DFT results

With r2SCAN, we obtain for Hf₂As (space group Pnnm, orthorhombic) a formation energy per atom of -0.90 eV per atom.

Calculations on Mg₃Cu₅ (space group P4/mmm, tetragonal) with r2SCAN yield a ⟨V_Bader⟩(Mg) of 5.7 Å³ and a ⟨V_Bader⟩(Cu) of 19.3 Å³.